DFT results

crystal	symmetry	theory	result
Mg2TiTa2O8	C2/c	r2SCAN+U	cell volume V (52 atoms) 594.4 Å³
LaNi2In	Pmma	r²SCAN	cell volume V (8 atoms) 154.6 Å³
chalcopyrite zinc germanium arsenide	I-42d	PET-OMAD-S (machine-learned potential)	cell volume V 358.9 Å³; number of formula units Z 4; volume per atom 22.43 Å³
Sc5Hg2B8	Immm	r²SCAN	cell volume V (30 atoms) 363.9 Å³
H8Ni3P2O12	P21/c	CHGNet 0.3.0 (machine-learned potential)	cell volume V (50 atoms) 428.6 Å³
FrRbAg2Te2	P-3m1	r2SCAN+SOC	cell volume V 220.6 Å³; number of atoms in the cell 6
cubic gallium phosphide	-	optB88-vdW	cell volume V (Z = 4) 168.4 Å³
LuCuO2	R-3m	optPBE-vdW	cell volume V (hexagonal axes) 180.3 Å³; number of atoms in the cell 12; volume per atom 15.02 Å³
Tl2CdSnTe4	I-42m	r2SCAN+rVV10	cell volume V (Z = 2) 522.6 Å³
Ag (silver)	R-3m	CHGNet 0.3.0 (machine-learned potential)	cell volume V (hexagonal axes, 9 atoms) 161.9 Å³
Cd4BeS5	I-4	r2SCAN+rVV10	cell volume V 447.0 Å³; number of formula units Z 2; volume per atom 22.35 Å³
PdFe5	P-6m2	EAM (force field)	cell volume V 74.88 Å³; number of formula units Z 1; volume per atom 12.48 Å³
Sr2PtH6	Cmce	GGA-PBEsol	cell volume V 416.4 Å³; number of formula units Z 4
Nd6Co2Sn	Immm	GGA-PBE	cell volume V (Z = 4) 1003 Å³
rutile germanium dioxide	-	GGA-PBE	cell volume V 58.52 Å³; number of atoms in the cell 6
Sc6Ir3Ni2Pd	Cmmm	GGA-PBEsol	cell volume V (Z = 2) 387.0 Å³